First-principles data

We ran r²SCAN on the Ca-Zr-Zn compound CaZrZn2 [P4/mmm, No. 123] and found that its EFG Vzz (Ca) is -2.42 ×10²¹ V/m², its EFG asymmetry parameter η at the Ca site is 0.00, its modulus of the calcium nuclear quadrupole coupling e²Qq/h is 2.39 MHz, its maximum calcium nuclear quadrupole resonance (NQR) frequency is 0.513 MHz, its EFG Vzz (Zr) is 9.10 ×10²¹ V/m² and its EFG asymmetry parameter η at the Zr site is 0.00.
When Na2UO3(TeO3) [R3] is calculated with r²SCAN, the spacing of the two lowest CBs is 0.49 eV, the hole effective mass mp* is 3.1 m0, the valence-band density-of-states effective mass is 3.1 m0, the hole effective density of states (Nv) at room temperature is 1.4e+20 cm^-3 and the energy spacing of the two uppermost valence bands is 1.53 eV.
When K2CuF2Br2 [C2/m, No. 12] is calculated with GW (G0W0@r²SCAN), the calculated band gap is 3.62 eV.
We ran r²SCAN+U on AgCrPuO6 (silver chromium plutonium oxide) [P-31c, No. 163] and found that its V/N is 12.5 Å3/atom.
When interstitial Se in PdSe [P42/mbc] is calculated with r²SCAN with HSE06 band edges (remark: further charges may be stable), the number of unpaired electrons per defect of charge +4 is 0.00, the number of unpaired electrons per defect of charge +3 is 1, the number of unpaired electrons per defect of charge +1 is 1 and the number of unpaired electrons per defect of charge 0 is 0.00.
When an orthorhombic Y3Ge4(001)/cubic Li2S(111) junction is calculated with r²SCAN+rVV10, the shortest distance across the interface is 2.58 angstrom and the dipole potential step across the interface is 0.966 eV.
We ran r²SCAN on CaCu4In8 [I4/mmm] and found that its CIE L* is 90, its color coordinate a* is 0.00, its CIE 1976 b* coordinate is -1 and its chroma (C*ab) is 1.
We ran r²SCAN+rVV10 with HSE06 band edges on C2/m GaTe(20-1) on Cmcm KCuO2(110) and found that its valence band offset Ev(GaTe) − Ev(KCuO2) is 0.689 eV and its conduction band offset Ec(GaTe) − Ec(KCuO2) is -0.603 eV.
When interstitial Si in Ba2Si [Pnma] is calculated with DD-RSH-CAM (remark: further charges may be stable), the transition level ε(+2/+1) measured from the VBM is 0.05 eV and the transition level ε(+2/+1) measured down from the CBM is 0.13 eV.
We ran r²SCAN on the Ti-Ir-Pt-In compound Ti3IrPtIn3 [P-6, No. 174] and found that its crystal density is 10.2 g/cm3.
When the (10-11) surface of Ba2Zn2Bi2O [P63/mmc] (ending in half a plane of BaZn2 over O) is calculated with r²SCAN+rVV10, the γ_surf is 0.84 J m-2.
We ran r²SCAN+U on a (100)-oriented surface of Rb2NaMoF6 (rubidium sodium molybdenum fluoride) [Fm-3m, No. 225] (outermost layer half a layer of Rb, subsurface F) and found that its Δz of surface Rb (positive away from the slab center) is -0.21 angstrom.
We ran r²SCAN+U+rVV10 on Cs2Fe2Br7 (cesium iron bromide) [Cm, No. 8] and found that its Fe–Br nearest-neighbor distance is 2.35 angstrom and its Cs–Br nearest-neighbor distance is 3.66 angstrom.
When KIn2TiCl6 [R3] (-1% uniaxial strain along [1-100]) is calculated with HSE06, the maximum site-projected spin moment is 0.888 μ_B.
When GaSiO3 [P-31m, No. 162] (at 300 K) is calculated with r²SCAN, the lattice contribution to the thermal conductivity along a within one grain of size 100 nm is 18 W/(m K), the b-axis lattice thermal conductivity of a single 100 nm grain is 18 W/(m K) and the lattice thermal conductivity κL of an individual 100 nm crystallite along the c axis is 6.8 W/(m K).
When Sc5Rh2Al4 [Pbam] is calculated with r²SCAN, the small-sphere absorption in water over the 400–700 nm range is 16 μm²/μm³ and the small-sphere absorption in water over the 700–1350 nm range is 5.7 μm²/μm³.